DFT results

r2SCAN with independent particles and HSE06's gap, at 589 nm predicts that monoclinic GeN₃P (No. 9) has an optical birefringence at λ = 589 nm (provided ħω is below the direct bandgap) of 0.104 and a n at 589 nm (for ħω < direct E_g) of 2.05.